First-principles data

amorphous (Ta₂O₅)₀.₇₂₄(ZrO₂)₀.₂₇₆
functional: r2SCAN+rVV10
remark: a learned potential made the glass
mass density: 7.304 g/cm3
elastic modulus (E): 95.232 GPa
mean cationic coordination number ⟨CN⟩: 5.750
bond length averaged over all bonds: 1.985 Å
energy of formation ΔEf: -3.108 eV atom⁻¹

MgPbSn₂Te₄ in P2/m
functional: PET-MAD-S 1.6 (machine-learned potential)
GH: 22.78 GPa
polycrystalline Young's modulus (Hill): 57.65 GPa
ν_VRH: 0.266
polycrystalline longitudinal sound velocity: 3.340 km s⁻¹
polycrystalline shear wave velocity: 1.887 km s⁻¹
θD from elastic constants: 197.3 K

HfTi7N8 in Fm-3m
functional: r2SCAN meta-GGA
average QTAIM charge of Hf: 2.15 e
average QTAIM charge of Ti: 1.82 e
average QTAIM charge of N: -1.86 e

strontium thioaluminate in Fddd, hole carriers
functional: r2SCAN + spin-orbit coupling
S (300 K, doping 1e+18 cm⁻³): 609 μV K⁻¹
S (300 K, doping 1e+19 cm⁻³): 412 μV K⁻¹
S (300 K, doping 1e+20 cm⁻³): 223 μV K⁻¹
S (300 K, doping 1e+21 cm⁻³): 63 μV K⁻¹